DFT results

We ran GGA-PBEsol on LiMgTl2 (Fm-3m, cubic) and found that its mass per unit volume is 8.21 g/cc and its Fermi-level density of states is 0.43 per eV per atom. When NaMn2F6 (Pc) is calculated with r²SCAN+U, the mass per unit volume is 3.47 g/cc, the energy above the convex hull of competing phases is 34 meV/atom and the Fermi-level density of states is 0.13 per eV per atom. We ran r²SCAN on BaZn2P2 (I4/mmm) and found that its mass per unit volume is 5.15 g/cc, its energy above the convex hull of competing phases is 25 meV/atom and its E_coh is 3.17 eV/atom. We ran r²SCAN+rVV10 on KInSnTe4 (Immm, orthorhombic) and found that its mass per unit volume is 5.61 g/cc, its energy above the convex hull of competing phases is 193 meV/atom, its E_coh is 2.83 eV/atom and its Fermi-level density of states is 0.30 per eV per atom. When Zr3Cd2 (I4/mmm, tetragonal) is calculated with GGA-PBEsol, the mass per unit volume is 7.87 g/cc and the Fermi-level density of states is 0.83 per eV per atom. Measurements on LiF (Fm-3m) find a density of 2.6 g/cm³ (single crystal, 293 K). Measurements on LiF (NaCl structure, Fm-3m) find a cohesive energy of 4.39 eV per atom. We ran r²SCAN on B2 LiF and found that its mass per unit volume is 2.70 g/cc and its E_coh is 4.09 eV/atom. When ZrAlB (Cmcm, orthorhombic) is calculated with r²SCAN, the mass per unit volume is 4.94 g/cc, the energy above the convex hull of competing phases is 231 meV/atom, the E_coh is 5.76 eV/atom and the Fermi-level density of states is 0.47 per eV per atom. We ran r²SCAN on NiPtZn2 (P4/mmm) and found that its mass per unit volume is 12.40 g/cc, its energy above the convex hull of competing phases is 32 meV/atom, its E_coh is 3.74 eV/atom and its Fermi-level density of states is 0.27 per eV per atom.